Calculated properties

When Ga4P2AsSb (P-42m) is calculated with PET-OMAD-S (machine-learned potential), the cell volume V is 181.4 Å³ and the number of atoms in the cell is 8.
We ran PET-OMat-S (machine-learned potential) on SrNa₄Se₂I₂ (P4/mmm, No. 123) and found that its unit cell volume is 327.8 Å³, its number of atoms in the cell is 9 and its volume per atom is 36.42 Å³.
When Rh2Ti3Se7S (Cm) is calculated with DFT-r2SCAN, the volume of the conventional unit cell is 533.8 Å³ and the number of atoms in the cell is 26.
When GaCu₃Sc₂ (R3̄m, No. 166) is calculated with DFT-PBEsol, the unit cell volume (hexagonal axes) is 269.5 Å³ and the number of atoms in the cell is 18.
We ran DFT-r2SCAN on BaPt3Ag2 (P6/mmm) and found that its cell volume is 121.2 Å³ and its number of atoms in the cell is 6.
When Al2SSe2 (Imm2) is calculated with DFT (LDA), the cell volume V is 227.3 Å³ and the number of atoms in the cell is 10.
When ZrCs₂I₆ (Fm3̄m, No. 225) is calculated with DFT-PBEsol, the unit cell volume is 1537 Å³ and the number of formula units Z is 4.
When GdAgO2 (P63/mmc) is calculated with DFT-r2SCAN, the conventional cell volume (Z = 2) is 137.7 Å³.
We ran DFT-HSE06 on tetragonal LiYO2 (I41/amd) and found that its volume of the conventional unit cell (16 atoms) is 203.8 Å³.
We ran PBE+U on CrAsO₄ (P4̄2₁m, No. 113) and found that its unit cell volume (12 atoms) is 119.4 Å³.
We ran HSE06+D3 on AuOCl (R3̄, No. 148) and found that its unit cell volume (hexagonal axes, 54 atoms) is 1014 Å³ and its volume per atom is 18.78 Å³.
When Fe₃MnZn₄O₈ (P1, No. 1) is calculated with r2SCAN+U, the unit cell volume is 196.2 Å³ and the number of atoms in the cell is 16.
We ran DFT-PBEsol on K2Pt3Te4 (Fmmm) and found that its unit cell volume (Z = 4) is 1055 Å³.
When GaAlP2 (P-4m2) is calculated with DFT-PBE, the unit-cell volume is 83.45 Å³ and the number of atoms in the cell is 4.
We ran HSEsol on Cs16Ag7Bi8InBr48 (Fm-3m) and found that its conventional cell volume is 11430 Å³, its number of formula units Z is 4 and its volume per atom is 35.72 Å³.
When Zr3NbO8 (Amm2) is calculated with DFT-PBEsol, the volume of the conventional unit cell (24 atoms) is 261.8 Å³.